optB88-vdW gives PbSiP₂ (No. 156) a cell volume (4 atoms) of 108.6 Å³.
EAM (force field) predicts that CoPdNi (No. 156) has a unit-cell volume of 37.65 Å³ and a number of atoms in the cell of 3.